AlBN2 (Pmc21)
functional: r²SCAN
unit-cell volume (8 atoms): 64.34 Å³
volume per atom: 8.042 Å³

NdNi4Ag (F-43m)
functional: GGA-PBEsol
remark: doubtful
unit cell volume (24 atoms): 331.0 Å³
volume per atom: 13.79 Å³

filled β-cristobalite-type CsTaN2
functional: HSE
conventional cell volume: 700.9 Å³
number of formula units Z: 8

Co2As2O7 (C2)
functional: r2SCAN+U
cell volume V (22 atoms): 262.9 Å³
volume per atom: 11.95 Å³

PdAg3 (Pmmn)
functional: EAM (force field)
cell volume: 131.6 Å³
number of formula units Z: 2

Li2PtCl6 (Fm-3m)
functional: GGA-PBEsol
conventional cell volume: 826.3 Å³
number of formula units Z: 4

Sr2BrCl3 (Pn-3m)
functional: r2SCAN+rVV10
unit cell volume (12 atoms): 352.1 Å³
volume per atom: 29.34 Å³

RbSr2AsBr2 (P-6m2)
functional: GGA-PBEsol
volume of the conventional unit cell (Z = 1): 205.5 Å³

TiPdGe (P-62m)
functional: SOGGA
unit cell volume (9 atoms): 136.0 Å³

orthorhombic perovskite scandium orthoaluminate
functional: revPBE
volume of the conventional unit cell: 194.4 Å³
number of formula units Z: 4

HfTiZr2S6Se2 (Cm)
functional: MACE-MPA-0+D3(BJ) (machine-learned potential)
cell volume (24 atoms): 524.3 Å³
volume per atom: 21.85 Å³

Pb3HgSe3Te (R3m)
functional: GGA-PBEsol
volume of the conventional unit cell (hexagonal axes): 671.7 Å³
number of formula units Z: 3

spinel disilver tungstate
functional: BEEF-vdW
volume of the unit cell (Z = 8): 880.3 Å³

Ge2Sb2SeTe4 (Cm)
functional: MACE-MPA-0 (machine-learned potential)
unit cell volume (18 atoms): 565.1 Å³
volume per atom: 31.39 Å³

Y3Ga8 (Immm)
functional: r²SCAN
cell volume (Z = 2): 437.4 Å³
volume per atom: 19.88 Å³

Sr2ErRuO6 (P21/c)
functional: r²SCAN
volume of the conventional unit cell (20 atoms): 270.0 Å³